Simulation summary

HgAuSBr [Pmma, no. 51] was studied in HSE06+D3, where its magnetic moment equals 0.00 μB/formula unit.
Ca3Ga2As4 [C2/c, no. 15] was studied in r²SCAN+rVV10, where its magnetic moment equals 0.00 μB/formula unit.
KGaBr4 [P2_12_12_1, no. 19] was studied in r²SCAN+rVV10, where its magnetic moment equals 0.00 μB/formula unit.
MnCo2Al [Fm-3m, no. 225] was studied in TASK, where its magnetic moment equals 5.08 μB/formula unit.
Within r2SCAN, Ce2TeH4 [R-3m, no. 166] (remark: another spin order may be lower) is found to have a magnetic moment of 2.00 μB/formula unit.
Within r2SCAN, Co3Se2S [Pmmn, no. 59] (remark: the magnetic order is undecided) is found to have a magnetic moment of 2.5 μB/formula unit.
BaIrV2O8 [P-3, no. 147] was studied in r2SCAN, where its magnetic moment equals 0.00 μB/formula unit.
HgMnCl4 [R-3m, no. 166] was studied in r²SCAN+U+rVV10 (remark: the magnetic order is undecided), where its magnetic moment equals 5.00 μB/formula unit.